Simulation summary

We ran r2SCAN on C₃W₂Y₂ in C2/m and found that its resistivity times mean free path along worst axis is 32.6 ×10⁻¹⁶ Ω m².